* Ga2Pt3Sn [#11]: r2SCAN meta-GGA Re εr at 633 nm wavelength -2.9, imaginary part of the dielectric function at 633 nm 10
* Ba2CuTeO6 [I4/mmm]: r2SCAN meta-GGA energy separation to the next valence band of the same spin 0.04 eV
* CaCu3Ga [#107]: DFT (PBEsol) average volume per atom 16.6 Å^3/atom
* RbVOF3 [Pbam]: r2SCAN+U hull distance 2 meV per atom, crystal density 3.61 g/cm^3
* BaSrTl2I6 [R3]: DFT (PBEsol) E_form -1.44 eV atom⁻¹
* Ca2Ni3RhSb4 [#115]: r2SCAN meta-GGA free-carrier plasma energy without interband screening 3.95 eV, lowest bare plasma energy over all polarisations 2.81 eV, lowest bulk plasmon energy 14.97 eV, plasmonic FOM (−Re ε/Im ε) at 633 nm 0.30, solar absorptivity of the opaque material 43 %, visible light transmittance of a 10 nm film 42 %
* As5La4Sr [#71]: r2SCAN+rVV10 NN La–As separation 3.02 angstrom, NN Sr–As separation 3.09 angstrom
* Cl4OsSc4 [#15]: r2SCAN meta-GGA binding energy per atom relative to free atoms (SOC included) 4.91 eV atom⁻¹